Computed values

Ho₆Zn₂₃ in Fm3̄m, No. 225 by DFT-r2SCAN → per-axis rms displacement of Ho atoms from equilibrium at 298 K 0.084 Å, per-axis rms displacement of Zn atoms from equilibrium at 298 K 0.094 Å
ordered MoTe₁.₅Se₀.₅ in P3m1, No. 156 by r2SCAN+rVV10 → per-axis rms displacement of Mo atoms from equilibrium at 298 K 0.074 Å, per-axis rms displacement of Te atoms from equilibrium at 298 K 0.079 Å, per-axis rms displacement of Se atoms from equilibrium at 298 K 0.080 Å
ordered Ba₀.₅Sr₀.₅Al₂O₄ in Imm2, No. 44 by DFT-r2SCAN → per-axis rms displacement of Ba atoms from equilibrium at 298 K 0.099 Å, per-axis rms displacement of Sr atoms from equilibrium at 298 K 0.082 Å, per-axis rms displacement of Al atoms from equilibrium at 298 K 0.070 Å, per-axis rms displacement of O atoms from equilibrium at 298 K 0.093 Å
Zn4Be3Si3O12S in P-43n by DFT-r2SCAN → per-axis rms displacement of Zn atoms from equilibrium at 298 K 0.078 Å, per-axis rms displacement of Be atoms from equilibrium at 298 K 0.075 Å, per-axis rms displacement of Si atoms from equilibrium at 298 K 0.063 Å, per-axis rms displacement of O atoms from equilibrium at 298 K 0.078 Å, per-axis rms displacement of S atoms from equilibrium at 298 K 0.078 Å